Simulation summary

Calculations on BaRh5 (No. 191) with r2SCAN meta-GGA yield a unit cell volume (6 atoms) of 107.7 Å³ and a volume per atom of 17.95 Å³. With DFT-LDA, we obtain for Nb2MoRu (No. 123) a unit cell volume of 62.74 Å³ and a number of formula units Z of 1. Calculations on MgZnBr4 (No. 12) with PET-OMAD-S+D3(BJ) (machine-learned potential) yield a unit cell volume of 288.8 Å³ and a number of formula units Z of 2. With r2SCAN+rVV10, we obtain for Sr2N (R-3m) a volume of the unit cell (hexagonal axes) of 263.8 Å³, a number of atoms in the cell of 9 and a volume per atom of 29.31 Å³. Calculations on Cd3Hg2Te5 (No. 44) with Stillinger-Weber (force field) yield a unit cell volume of 677.4 Å³ and a number of formula units Z of 2. Calculations on Ca4FeMn2C5 (No. 12) with r2SCAN meta-GGA (remark: doubtful) yield a unit cell volume of 405.1 Å³ and a number of atoms in the cell of 24. Calculations on HfCoGa5 (No. 123) with optB86b-vdW yield a volume of the conventional unit cell of 110.4 Å³ and a number of atoms in the cell of 7. Calculations on HgNi2TeO6 (R3) with r2SCAN+U yield a unit cell volume (hexagonal axes, Z = 3) of 346.2 Å³. Calculations on CoCuAl2 (No. 225) with WC yield a unit cell volume of 192.4 Å³ and a number of formula units Z of 4. Calculations on GaAlSe3 (No. 12) with DFT (PBE) yield a volume of the conventional unit cell (20 atoms) of 461.0 Å³. Calculations on Na2CdGe2S6 (No. 9) with B3LYP yield a volume of the unit cell of 1160 Å³ and a number of atoms in the cell of 44. With r2SCAN meta-GGA, we obtain for YCr4C4 (No. 87) (remark: doubtful) a volume of the unit cell (Z = 2) of 196.2 Å³ and a volume per atom of 10.90 Å³.